First-principles data

Co2MnSi (111) grown on InGaO3 (0001) | r²SCAN+rVV10 | d_min (film–substrate) 1.83 Å | interfacial dipole shift -0.86 eV
Fd-3m SrPd2(110) on Pnma CaZrO3(100) | r²SCAN+rVV10 | d_min (film–substrate) 2.37 Å | interfacial dipole shift 0.387 eV
GeS (100) grown on Mg3BN3 (10-12) | r²SCAN+rVV10 | d_min (film–substrate) 1.90 Å
Zr5Al3C (10-10) grown on LaAsTe (001) | r²SCAN+rVV10 | d_min (film–substrate) 2.55 Å | interfacial dipole shift 0.96 eV
Ag (111) grown on Cs2PbCl6 (111) | r²SCAN+rVV10 | d_min (film–substrate) 2.61 Å | interfacial dipole shift -0.699 eV
TiC (100) grown on ZnP2 (001) | r²SCAN+rVV10 | d_min (film–substrate) 1.78 Å | interfacial dipole shift 0.44 eV
Ti2AlC (0001) grown on LaNi2 (111) | r²SCAN+rVV10 | d_min (film–substrate) 2.70 Å | contact potential difference Φ(Ti2AlC) − Φ(LaNi2) 1.35 eV
Pm-3m SrHg(100) on Fd-3m C(100) | r²SCAN+rVV10 | d_min (film–substrate) 2.55 Å
Au (111) grown on K3AuO (110) | r²SCAN+rVV10 | d_min (film–substrate) 3.16 Å | interfacial dipole shift 3.23 eV
P-62m TaN(11-20) on I4/mmm Ba3In2O6(001) | r²SCAN+rVV10 | d_min (film–substrate) 1.86 Å
hexagonal C (0001) grown on cubic ZrO2 (111) | r²SCAN+rVV10 | d_min (film–substrate) 3.07 Å | interfacial dipole shift -0.25 eV
PtAl (110) grown on BiSe2 (100) | r²SCAN+rVV10 | d_min (film–substrate) 2.43 Å | interfacial dipole shift -0.12 eV